According to r²SCAN, Rh2PdSn (I4/mmm) has an energy above hull of 68 meV/atom, a cohesive energy of 4.85 eV/atom, a states at Fermi level of 1.19 per eV per atom, an unenhanced Sommerfeld coefficient of 11.16 mJ/(mol K²), a density of 11.6 g/cm³ and a formation energy with spin-orbit coupling of -0.288 eV/atom.

According to r²SCAN+rVV10, Dy4Sb3 (I-43d) (remark: 4f levels left out) has an energy above hull of 36 meV/atom, a states at Fermi level of 0.91 per eV per atom, an unenhanced Sommerfeld coefficient of 15.05 mJ/(mol K²), a density of 8.91 g/cm³ and a formation energy with spin-orbit coupling of -1.197 eV/atom.

At the r²SCAN level, YZrCu4Si4 (P4/mmm) shows an energy above hull of 12 meV/atom, a cohesive energy of 4.96 eV/atom, a states at Fermi level of 0.22 per eV per atom, an unenhanced Sommerfeld coefficient of 5.3 mJ/(mol K²) and a density of 6.10 g/cm³.

According to r²SCAN, Pd6As (P4/mmm) has an energy above hull of 9 meV/atom, a cohesive energy of 4.15 eV/atom, a states at Fermi level of 0.57 per eV per atom, an unenhanced Sommerfeld coefficient of 9.45 mJ/(mol K²) and a density of 10.84 g/cm³.